[r2SCAN+rVV10] Cs₂BeSiTe₄ [C2]: unit-cell volume (16 atoms) = 600.2 Å³
[r2SCAN+rVV10] Ba2LaInTe4 [P2/m]: unit-cell volume (8 atoms) = 315.0 Å³, volume per atom = 39.37 Å³